Computed values

## tetragonal AgCo₄ (I4/m)
PET-OMat-S (machine-learned potential) results
volume of the conventional unit cell (10 atoms): 122.6 Å³

## GdCoSi3 (Fmm2)
HSE06 hybrid DFT results
conventional cell volume: 310.0 Å³
number of formula units Z: 4
volume per atom: 15.50 Å³